Simulation summary

PET-OMAD-S (machine-learned potential) run on tetragonal Pb12AuAgBa2 [I4/mmm] finished: arithmetic mean of the Voigt and Reuss shear moduli = 6.78 GPa, VRH-averaged elastic modulus E = 19.10 GPa, largest normal-mode wavenumber at the simulation cell's Brillouin-zone center = 102.3 cm^-1, energy of mixing ΔE_mix (reference states: BaAgPb6 and BaAuPb6, both in space group P4/mmm) = 0.116 meV/atom, Poisson's ratio (Voigt–Reuss–Hill average) = 0.409, longitudinal sound velocity vl (polycrystalline) = 2.117 km s⁻¹
DFT-r2SCAN run on tetragonal diyttrium trisulfide [P-4m2], temperature: 300 finished: κL,c(300 K) from DFT (r2SCAN) + phonon BTE = 5.88 W m⁻¹ K⁻¹
DFT-r2SCAN run on tetragonal PuRb2O4 [I4/mmm] finished: volume = 18.5 Å³/atom
DFT-r2SCAN run on trigonal IrRhCaO6 [P-31c] finished: K/G = 2.30, longitudinal elastic wave velocity (vl) = 5.28 km s⁻¹, sound velocity vT (shear mode) = 2.77 km s⁻¹, average speed of sound = 3.10 km s⁻¹, Debye temperature = 395 K, minimum lattice contribution to the thermal conductivity = 1.1 W m⁻¹ K⁻¹
DD-RSH-CAM run on hexagonal ordered W0.875Mo0.125Se2 [P-6m2], H interstitial finished: E(+1/0) - E_VBM = 1.16 eV, E_CBM - E(+1/0) = 0.31 eV
r2SCAN+rVV10 run on tetragonal barium aluminum sulfide [P4/nbm] finished: formation energy = -1.73 eV atom⁻¹
DFT-r2SCAN run on tetragonal GaPtNi2 [P4/mmm], NSP calculation finished: calculated energy band gap = 0.00 eV
DFT-r2SCAN run on Y12Fe2In3 [I4/mmm] finished: formation energy = -0.24 eV atom⁻¹
DFT-r2SCAN run on SrPtSn [Pnma] finished: shortest Pt–Sn distance = 2.76 Å, shortest Sr–Pt distance = 3.16 Å
OFR2 run on trigonal ZrHfCN [P3m1], neutral N vacancy (next to 6 Zr), cell size N_atoms = 32 finished: near-Fermi-level density of states (DOS, window half-width ≈ 0.4 eV) = 0.271 states/eV per atom
HISS run on Ti2Cd [I4/mmm], on the lattice of Ti2Zn finished: lowest q = 0 optical phonon frequency ν_opt (minus sign if imaginary) = 201.4 cm^-1
DFT-r2SCAN run on Ba2Pt4CuZn3 [P-4m2] finished: 450 nm reflectance = 47 %, 550 nm reflectance = 48 %, 633 nm reflectance = 52 %, 650 nm reflectance = 52 %
r2SCAN+U run on ZnMnSi2O6 [P21/c], (010) surface finished: surface energy = 0.88 J m-2
DFT-PBEsol run on rhombohedral ordered Mg0.5Zn0.5Se [R-3m] finished: volume = 19.3 Å³/atom
r2SCAN with HSE06 band edges run on wurtzite BeO [P63mc], Ga on Be's site finished: E_ZPL (hole capture, initial charge -1) = 6.95 eV, dFC (hole capture, initial charge state -1) = 1.83 eV, average phonon energy ⟨ħω⟩ for hole trapping at a defect of charge -1 = 82 meV, lower bound on the HR factor for hole capture at charge -1 = 22.4, classical barrier height Eb for nonradiative h⁺ capture at q = -1 = 3.60 eV, peak emission energy Eem for hole capture at charge -1 (if radiative) = 5.13 eV
r2SCAN+rVV10 with HSE06 band edges run on cubic TiN (100) deposited on monoclinic Zn2V2O7 (110), lattice match 2 (remark: this method failed a lab check: a barrier's change between two metals on one substrate) finished: ΦBn = 0.296 eV, ΦBp = 3.16 eV